Within r2SCAN+rVV10, Na2PbTcCl8 (space group P2/m, no. 10) is found to have a magnetic moment of 0.00 μB/formula unit.
AlVAs2I2 (space group Cm, no. 8) was studied in PBE+D3(BJ) (remark: another spin order may be lower), where its total magnetic moment per formula unit equals 0.89 μB.
Within r2SCAN, MgScN (space group P3m1, no. 156) (remark: the magnetic order is undecided) is found to have a net magnetic moment of 0.01 μB/formula unit.
LiBe2O2F (space group Cmc21, no. 36) was studied in HSE06, where its total spin moment per formula unit equals 0.00 μB.
Within r2SCAN, CaMnOsP2 (space group I-4m2, no. 119) is found to have a net moment per formula unit of 0.00 μB.
Sr2RhAs (space group Cmcm, no. 63) was studied in r2SCAN, where its magnetic moment equals 0.00 μB per formula unit.
Within PBE, CoAg (space group P-6m2, no. 187) (remark: another spin order may be lower) is found to have a magnetic moment of 1.78 μB per formula unit.
Within r2SCANh, Al17O21N3 (space group P1) is found to have a total spin moment of 0.00 μB per formula unit.
CaCuAs (space group P63/mmc, no. 194) was studied in r2SCAN+rVV10, where its magnetic moment equals 0.00 μB/formula unit.
Within HSEsol, In16Ga15Si2P31 (space group Pm, no. 6) is found to have a magnetic moment of 0.00 μB/formula unit.
TlOCN (space group Ima2) was studied in r2SCAN, where its total spin moment equals 0.00 μB/formula unit.
GdZnAlGe2 (space group P3m1, no. 156) was studied in PBEsol (remark: the magnetic order is undecided), where its magnetic moment equals 6.99 μB per formula unit.
Within PBEsol, ThCuSb2 (space group P4/nmm, no. 129) is found to have a total spin moment per formula unit of 0.00 μB.
Mg4Ti3C2 (space group R-3m, no. 166) was studied in r2SCAN, where its magnetic moment equals 0.00 μB/formula unit.
rutile-type ZnF2 was studied in r2SCAN, where its magnetic moment equals 0.00 μB/formula unit.
RbSc3O5 (space group P-6m2, no. 187) was studied in HSE06, where its magnetic moment equals 0.00 μB per formula unit.
Within r2SCAN, K2Zr11NbTe8 (space group Pmma, no. 51) is found to have a net moment per formula unit of 0.00 μB.
LaCuSiTe4 (space group Ama2, no. 40) was studied in r2SCAN+rVV10, where its net moment per formula unit equals 0.00 μB.
CuZnV2O7 (space group C2) was studied in PBE+U, where its magnetic moment equals 1.00 μB per formula unit.
Within r2SCAN, MgNi3O7 (space group P-1, no. 2) is found to have a total spin moment per formula unit of 0.00 μB.
Within r2SCAN, CsAlW2O8 (space group P-3m1, no. 164) is found to have a total spin moment of 0.00 μB per formula unit.
RaHfSeS2 (space group Ima2) was studied in r2SCAN+rVV10, where its M_tot per f.u. equals 0.00 Bohr magnetons.
Within LDA+U, GdYPd6In (space group P3m1) (remark: another spin order may be lower) is found to have a magnetic moment of 7.13 μB per formula unit.
calcite-type VBO3 was studied in BEEF-vdW, where its total spin moment equals 2.0 μB/formula unit.